compound & method & shortest film–substrate distance [Å] & interface dipole potential [eV] \\
\hline
W(110) [Im-3m]/Ca3WO6(001) [P21/c] interface, fit 3 & r2SCAN+rVV10 & 1.96 & 1.65 \\
VN(100) [Fm-3m]/YSF(10-10) [P63/mmc] interface & r2SCAN+rVV10 & 2.05 & 0.120 \\
TiSb2(101) [I4/mcm]/BaZnO2(10-10) [P3121] interface & r2SCAN+rVV10 & 1.77 & 0.68 \\
GeO2(10-10) [P3121]/Al4C3(0001) [R-3m] interface & r2SCAN+rVV10 & 1.81 & 1.57 \\